Formula	Symmetry	Theory	Result
wolframite indium niobate	-	PBEsol	unit cell volume 144.7 Å³; number of atoms in the cell 12
tetragonal Sc$_{6}$Pd$_{4}$AlIn	I4/mmm	r²SCAN	unit cell volume 454.9 Å³; number of formula units Z 2; volume per atom 18.96 Å³
tetragonal LaMnIn$_{5}$	P4/mmm	PBEsol	unit cell volume (Z = 1) 165.5 Å³
tetragonal HfZrAg	I4mm	r2SCAN+SOC	unit cell volume (6 atoms) 125.1 Å³
monoclinic Y2O3	C2/m	r²SCAN	unit cell volume 412.5 Å³; number of formula units Z 6
monoclinic TaW$_{7}$	C2/m	GFN1-xTB (tight binding)	unit cell volume 267.1 Å³; number of formula units Z 2
cubic ScRhIrZn	F$\bar{4}$3m	r²SCAN	unit cell volume (Z = 4) 238.7 Å³
GaBO3	P3121	HSE06	unit cell volume (Z = 3) 167.2 Å³; volume per atom 11.15 Å³
rhombohedral BaAl$_{2}$ZrO$_{6}$	R32	SevenNet-l3i5+D3(BJ) (machine-learned potential)	unit cell volume (hexagonal axes) 326.5 Å³; number of atoms in the cell 30
beta-mercury sulfide	F$\bar{4}$3m	r²SCAN	unit cell volume 209.4 Å³; number of atoms in the cell 8; volume per atom 26.17 Å³
Fe2CoNi	Pmmm	SevenNet-l3i5 (machine-learned potential)	unit cell volume (4 atoms) 45.72 Å³; volume per atom 11.43 Å³
monoclinic Sr$_{12}$Si$_{3}$GeO$_{4}$	Pm	r²SCAN	unit cell volume 516.2 Å³; number of formula units Z 1
tetragonal Rb$_{4}$Mg$_{3}$Cl$_{10}$	I4/mmm	r2SCAN+rVV10	unit cell volume (Z = 2) 885.4 Å³; volume per atom 26.04 Å³
tetragonal Y$_{5}$Sn$_{3}$	I4/mcm	PBEsol	unit cell volume (Z = 4) 863.7 Å³
orthorhombic Ti$_{2}$Te	Cmcm	PET-OMat-S (machine-learned potential)	unit cell volume 221.3 Å³; number of formula units Z 4
rhombohedral ordered Mg$_{0.4}$Hg$_{0.6}$Se$_{0.6}$Te$_{0.4}$	R3m	r²SCAN	unit cell volume (hexagonal axes) 921.7 Å³; number of atoms in the cell 30; volume per atom 30.72 Å³